Simulation summary

Task: estimate the r2SCAN result for triclinic CrMo4W7 (space group P1, no. 1).
Answer: E_f 0.05 eV atom⁻¹

Task: estimate the SevenNet-0+D3(BJ) (machine-learned potential) result for KScSe2 (space group R-3m).
Answer: E_f -1.70 eV atom⁻¹

Task: estimate the PBEsol result for AgLa2Y (space group P4mm).
Answer: E_f -0.12 eV atom⁻¹

Q: What does r2SCAN+U give for triclinic NbMnF6 (space group P-1, no. 2)?
A: The E_f is -3.16 eV atom⁻¹.